{"formula": "Sn4TiS4Se6", "sg": "P3m1, #156", "case": "+0.75% biaxial strain parallel to (0001)", "xc": "r2SCAN+D3(BJ)", "remark": "without LO-TO splitting", "highest optical phonon frequency at Γ [cm-1]": 333}
{"formula": "intermetallic Pd5Pt", "sg": "P4/mmm, #123", "xc": "DFT (PBEsol)", "remark": "without LO-TO splitting", "highest optical phonon frequency at Γ [cm-1]": 224}
{"formula": "Cu2CdGeTe4", "sg": "I-42m", "case": "at 2 GPa", "xc": "MACE-MPA-0+D3(BJ) (machine-learned potential)", "remark": "without LO-TO splitting", "highest optical phonon frequency at Γ [cm-1]": 227}
{"formula": "intermetallic VNb6In", "sg": "Pm-3, #200", "xc": "DFT (PBEsol)", "remark": "without LO-TO splitting", "highest optical phonon frequency at Γ [cm-1]": 261}